## NbTaV2Si4 (space group Pmmm)
DFT-PBEsol results
conventional cell volume: 113.2 Å³
number of atoms in the cell: 8
volume per atom: 14.15 Å³

## orthorhombic cadmium mercury sulfide CdHg2S3 (space group Cmc21, #36)
DFT-r2SCAN results
conventional cell volume (Z = 4): 619.9 Å³

## FeBr2 (space group Pnnm)
r2SCAN+U+rVV10 results
conventional cell volume: 147.5 Å³
number of formula units Z: 2

## Ba2Ce2Mg2N5 (space group P-3m1)
DFT-r2SCAN results
conventional cell volume (Z = 1): 185.9 Å³

## In2Ga3AlSb6 (space group Cm)
DFT-PBEsol results
conventional cell volume: 734.0 Å³
number of formula units Z: 2
volume per atom: 30.59 Å³

## monoclinic sodium aluminum antimonide Na7Al2Sb5 (space group P21/m, #11)
r2SCAN+rVV10 results
conventional cell volume: 744.2 Å³
number of atoms in the cell: 28

## BiIn3Te4 (space group I4/mmm)
r2SCAN+rVV10 results
conventional cell volume (Z = 2): 495.4 Å³

## tetragonal rhenium molybdenum oxide ReMoO6 (space group P4212, #90)
DFT-PBEsol results
conventional cell volume: 215.4 Å³
number of atoms in the cell: 16
volume per atom: 13.46 Å³

## tetragonal VScLaAsO8 (space group I-4m2, #119)
PET-MAD-S 1.6 (machine-learned potential) results
conventional cell volume: 321.7 Å³
number of atoms in the cell: 24

## Pd3TiO8 (space group Pm)
DFT-r2SCAN results
conventional cell volume (Z = 2): 278.2 Å³

## tetragonal intermetallic Hf2TiGa2 (space group P4/mbm, #127)
PET-OMat-S (machine-learned potential) results
conventional cell volume: 185.7 Å³
number of formula units Z: 2

## In2AlBSb4 (space group Cm)
DFT-r2SCAN results
conventional cell volume (16 atoms): 464.3 Å³
volume per atom: 29.02 Å³

## SrIr3Ga2 (space group P6/mmm)
DFT-r2SCAN results
conventional cell volume (Z = 1): 106.5 Å³
volume per atom: 17.76 Å³

## monoclinic Ta3Ge4Si2 (space group C2, #5)
PET-OMat-S (machine-learned potential) results
conventional cell volume: 285.5 Å³
number of formula units Z: 2

## tetragonal intermetallic Pt2Sn (space group I4/mmm, #139)
r2SCAN+rVV10 results
conventional cell volume (6 atoms): 114.3 Å³
volume per atom: 19.05 Å³

## tetragonal lithium yttrium nickel fluoride LiYNiF6 (space group P42nm, #102)
r2SCAN+U results
conventional cell volume: 225.0 Å³
number of atoms in the cell: 18

## trigonal potassium lithium lanthanum phosphide KLi2LaP2 (space group P-3m1, #164)
SCAN results
conventional cell volume: 138.3 Å³
number of atoms in the cell: 6

## orthorhombic ZnLi2GeSe4 (space group Pmn21, #31)
DFT-r2SCAN results
conventional cell volume (16 atoms): 372.1 Å³

## tetragonal lanthanum copper silver germanide La2Cu4AgGe3 (space group P-4m2, #115)
DFT-r2SCAN results
conventional cell volume: 183.9 Å³
number of atoms in the cell: 10

## orthorhombic intermetallic Sr2CaAu (space group Amm2, #38)
PET-OMat-S (machine-learned potential) results
conventional cell volume: 323.8 Å³
number of formula units Z: 2

## rhombohedral intermetallic BaCa2LaAu4 (space group R-3m, #166)
DFT-r2SCAN results
conventional cell volume (hexagonal axes, 24 atoms): 652.6 Å³

## hexagonal titanium chromium ruthenium carbide TiCr2RuC2 (space group P63/mmc, #194)
HSEsol results
remark: doubtful: the cells may be in different spin or electronic states, so their differences needn't come from the stated change
conventional cell volume (12 atoms): 119.7 Å³

## Rb2KOCl (space group Cmcm)
DFT-r2SCAN results
conventional cell volume (Z = 4): 580.8 Å³

## monoclinic radium nitride RaN2 (space group C2/c, #15)
DFT-PBEsol results
conventional cell volume: 232.5 Å³
number of formula units Z: 4